Simulation summary

compound & symmetry & case & functional & result \\
\hline
HfNi2Sn2 & P4/nmm & - & r2SCAN & D(E_F) 0.35 per eV per atom \\
TaPd2Se3 & P2_1/m, no. 11 & - & r2SCAN+rVV10 & PDOS(E_F) of palladium 4d orbitals per eV per atom of Pd 0.45; PDOS(E_F) of tantalum 5d orbitals per eV per atom of Ta 0.24; PDOS(E_F) of selenium 4p orbitals per eV per atom of Se 0.41 \\
La2Au3Zn5 & Ibam, no. 72 & - & r2SCAN & EFG V_zz (La) 4.98 ×10²¹ V/m²; modulus of the lanthanum nuclear quadrupole coupling e²Qq/h 24.8 MHz; highest NQR transition frequency for La 5.32 MHz \\
LaMo2SbO9 & C2/c, no. 15 & - & r2SCAN & ΔE_hull 0.0 meV/atom; cohesive energy of the solid 5.72 eV/atom; density 4.45 g/cm^3; E_form (SOC) -2.389 eV/atom \\
LaRuGa4 & Pmma, no. 51 & - & r2SCAN & interband contribution to ε_2 at 3 eV 16; interband contribution to ε_2 at 5 eV 11 \\
La4IrAsTe2 & P2/m, no. 10 & - & r2SCAN+rVV10 & D(E_F) 0.57 per eV per atom \\
C14H8Fe2N6O4S4 & P-1, no. 2 & at 8 GPa & TM & maximum spin magnetic moment on a single atom 1.883 μ_B \\
K2EuP4O12 & I-4, no. 82 & - & r2SCAN & E_form -2.6 eV/atom \\